DFT-r2SCAN run on Hf2AuAl3 [Fmmm] finished: absorptive part of the interband relative permittivity at 0.5 eV = 59, absorptive part of the interband relative permittivity at 0.75 eV = 48, absorptive part of the interband relative permittivity at 1 eV = 39, absorptive part of the interband relative permittivity at 1.25 eV = 27, absorptive part of the interband relative permittivity at 1.5 eV = 24, absorptive part of the interband relative permittivity at 2 eV = 21
DFT-r2SCAN run on ZnRh9Mg2 [P4/mmm] finished: absorptive part of the interband relative permittivity at 3 eV = 11, absorptive part of the interband relative permittivity at 5 eV = 6.7